Formula & Symmetry & System & Functional & Remark & Result \\
\hline
MgCdZn2O4 & Pmm2 & - & OFR2 & doubtful & hole eff. mass (directional harmonic avg.) 0.559 m_e \\
monoclinic TlCeCoS$_3$ & P2$_1$/m & - & r2SCAN+rVV10 & - & formation energy per atom -1.21 eV per atom \\
Nb5Sn & Cmmm & - & DFT-r2SCAN & - & Nb 4d partial density of states at the Fermi level per eV per Nb atom 0.82; Sn 5s partial density of states at the Fermi level per eV per Sn atom 0.020; Sn 5p partial density of states at the Fermi level per eV per Sn atom 0.23 \\
tetragonal Y$_2$Rh$_4$Pt$_2$B & I4/mmm & - & DFT-r2SCAN & - & Fermi-level density of states g(E$_F$) in the presence of SOC 0.83 per eV per atom; cohesive energy per atom with spin-orbit coupling (SOC) 5.96 eV per atom \\
tetragonal TaNiRuZn & I$\bar{4}$m2 & - & DFT-r2SCAN & - & zz component of the Zn electric-field-gradient tensor in its principal axis system 0.12 ×10²¹ V/m²; asymmetry parameter of the electric field gradient at Zn 0.00; magnitude of e²qQ/h at the Zn site 0.364 MHz; max. NQR freq. (Zn) 0.109 MHz \\
tetragonal Ti$_5$Si$_4$(100) slab & P4$_1$2$_1$2 & - & DFT-r2SCAN & - & work function Φ 4.21 eV \\
In0.125Ga0.875As/Al0.0625Ga0.9375As0.8125P0.1875 on GaAs(001) & - & - & HSE06 + spin-orbit coupling & - & conduction band offset of Al$_{0.0625}$Ga$_{0.9375}$As$_{0.8125}$P$_{0.1875}$ with respect to In$_{0.125}$Ga$_{0.875}$As 0.284 eV; valence band offset of In$_{0.125}$Ga$_{0.875}$As with respect to Al$_{0.0625}$Ga$_{0.9375}$As$_{0.8125}$P$_{0.1875}$ 0.151 eV; theoretical band gap of In$_{0.125}$Ga$_{0.875}$As 1.09 eV; theoretical band gap of Al$_{0.0625}$Ga$_{0.9375}$As$_{0.8125}$P$_{0.1875}$ 1.52 eV \\
rock-salt thulium monoantimonide(100) slab & - & outermost layer TmSb, subsurface TmSb & r2SCAN+rVV10 & - & γ$_{surf}$ 0.79 J m-2 \\
monoclinic Cs$_3$InS$_3$ & C2/m & 300 K & r2SCAN+rVV10 & - & wavenumber below which vibrational modes carry 50% of the heat current 18 cm^-1; wavenumber below which vibrational modes carry 90% of the heat current 71 cm^-1 \\
cubic CaCu$_3$Co$_4$O$_{12}$ & Im$\bar{3}$ & - & r2SCAN+U & - & site-resolved magnetic moment (Co) 0.03 μB \\
monoclinic Y$_4$OsCl$_4$ & C2/c & - & r2SCAN+rVV10 shifted to the HSE06 gap & - & theoretical absorption edge offset above E$_g$ 0.23 eV; direct absorption onset at α = 10 μm⁻¹ 1.87 eV; direct optical absorption coefficient α at λ = 589 nm 16 per μm; maximum theoretical PV efficiency for a 0.5-micrometer-thick absorber (direct absorption only) 27.2 % \\
CoGa2TeO8 & Cmmm & - & r2SCAN+U & - & maximum spin moment within an atomic sphere 0.81 μB \\
rhombohedral TlCd(NO$_2$)$_3$ & R3 & - & DFT-r2SCAN & - & Fröhlich polaron constant α of conduction electrons 9.03; hole Fröhlich coupling constant 8.95; mean polar LO phonon energy 21 meV \\
Pt7SnSb2 & I4/mmm & (100) surface, 4.0 Å film & DFT-PBEsol & - & γ$_{surf}$ 1.46 J m-2 \\
triclinic Y$_{11}$Nb$_3$O$_{24}$ & P1 & holes & r2SCAN + spin-orbit coupling & The holes are so heavy that they may hop rather than move in bands, which the calculation assumes & Seebeck coefficient at 300 K and a carrier concentration of 1e+18 cm⁻³ 742 μV/K; Seebeck coefficient at 300 K and a carrier concentration of 1e+19 cm⁻³ 543 μV/K; Seebeck coefficient at 300 K and a carrier concentration of 1e+20 cm⁻³ 345 μV/K; Seebeck coefficient at 300 K and a carrier concentration of 1e+21 cm⁻³ 143 μV/K \\
tetragonal Nb$_2$Pd$_9$Te & P4/mmm & - & DFT-r2SCAN & - & bulk modulus B 165 GPa \\